First-principles data

| crystal | theory | remark | specific heat capacity in the harmonic approximation at 100 K [J g⁻¹ K⁻¹] | specific heat capacity in the harmonic approximation at 150 K [J g⁻¹ K⁻¹] | specific heat capacity in the harmonic approximation at 200 K [J g⁻¹ K⁻¹] | specific heat capacity in the harmonic approximation at 250 K [J g⁻¹ K⁻¹] | specific heat capacity in the harmonic approximation at 300 K [J g⁻¹ K⁻¹] | specific heat capacity in the harmonic approximation at 400 K [J g⁻¹ K⁻¹] |
|---|---|---|---|---|---|---|---|---|
| amorphous SiYON (24.6 at.% Si, 14.4 at.% Y, 41.5 at.% O and 19.5 at.% N) | r2SCAN+rVV10 | a learned potential made the glass | 0.203 | 0.318 | 0.413 | 0.491 | 0.554 | 0.645 |